Calculated properties

r²SCAN shifted to the HSE06 gap with spin–orbit coupling predicts that BiCuTe2 (space group Pnma, no. 62) has a theoretical onset above band gap of 0.19 eV, an onset of direct absorption at 10 per μm of 0.83 eV, a direct absorption at 589 nm of 57 per μm and an efficiency of an ideal solar cell 0.5 μm thick by direct absorption of 13.1 %.
r²SCAN shifted to the HSE06 gap predicts that HgBeS2 (space group I-42d) has a theoretical onset above band gap of 0.13 eV, an onset of direct absorption at 10 per μm of 3.50 eV, a direct absorption at 589 nm of 0.00 per μm and an efficiency of an ideal solar cell 0.5 μm thick by direct absorption of 10.4 %.
r²SCAN shifted to the HSE06 gap gives Cu5O4(PO4)2 (space group P-1, no. 2) a theoretical onset above band gap of 0.03 eV, an onset of direct absorption at 10 per μm of 1.84 eV, a direct absorption at 589 nm of 9.6 per μm and an efficiency of an ideal solar cell 0.5 μm thick by direct absorption of 27.5 %.
r²SCAN shifted to the HSE06 gap gives Na2AgUS4 (space group P2/m, no. 10) a theoretical onset above band gap of 0.10 eV, an onset of direct absorption at 10 per μm of 2.13 eV, a direct absorption at 589 nm of 8.3 per μm and an efficiency of an ideal solar cell 0.5 μm thick by direct absorption of 28.7 %.
r²SCAN shifted to the HSE06 gap predicts that Cs2RbOsO4 (space group C2, no. 5) has a theoretical onset above band gap of 0.16 eV, an onset of direct absorption at 10 per μm of 4.05 eV, a direct absorption at 589 nm of 0.94 per μm and an efficiency of an ideal solar cell 0.5 μm thick by direct absorption of 10.0 %.
r²SCAN shifted to the HSE06 gap predicts that HgGa2SeS3 (space group P1, no. 1) has a theoretical onset above band gap of 0.08 eV, an onset of direct absorption at 10 per μm of 3.35 eV, a direct absorption at 589 nm of 0.00 per μm and an efficiency of an ideal solar cell 0.5 μm thick by direct absorption of 13.0 %.
r²SCAN+rVV10 shifted to the HSE06 gap gives NaLiIn2Te4 (space group I-4) a theoretical onset above band gap of 0.11 eV, an onset of direct absorption at 10 per μm of 2.78 eV, a direct absorption at 589 nm of 0.00 per μm and an efficiency of an ideal solar cell 0.5 μm thick by direct absorption of 15.8 %.
r²SCAN+rVV10 shifted to the HSE06 gap predicts that Tl3UBr2Cl6 (space group C2/m, no. 12) has a theoretical onset above band gap of 0.15 eV, an onset of direct absorption at 10 per μm of 1.84 eV, a direct absorption at 589 nm of 10 per μm and an efficiency of an ideal solar cell 0.5 μm thick by direct absorption of 26.9 %.
r²SCAN+rVV10 shifted to the HSE06 gap predicts that C13H16N4O4S (space group P-1) has a theoretical onset above band gap of 0.01 eV, an onset of direct absorption at 10 per μm of 4.10 eV, a direct absorption at 589 nm of 0.00 per μm and an efficiency of an ideal solar cell 0.5 μm thick by direct absorption of 6.4 %.
r²SCAN shifted to the HSE06 gap predicts that marcasite iron ditelluride (space group Pnnm, no. 58) has a theoretical onset above band gap of 0.65 eV, an onset of direct absorption at 10 per μm of 1.82 eV, a direct absorption at 589 nm of 25 per μm and an efficiency of an ideal solar cell 0.5 μm thick by direct absorption of 17.5 %.
r²SCAN+rVV10 shifted to the HSE06 gap predicts that Ba5P3H (space group P6_3/mcm, no. 193) has a theoretical onset above band gap of 0.24 eV, an onset of direct absorption at 10 per μm of 2.07 eV, a direct absorption at 589 nm of 10 per μm and an efficiency of an ideal solar cell 0.5 μm thick by direct absorption of 27.5 %.
r²SCAN shifted to the HSE06 gap gives NdS2 (space group P21/c) (remark: 4f levels left out) a theoretical onset above band gap of 1.48 eV, an onset of direct absorption at 10 per μm of 2.91 eV, a direct absorption at 589 nm of 0.084 per μm and an efficiency of an ideal solar cell 0.5 μm thick by direct absorption of 4.8 %.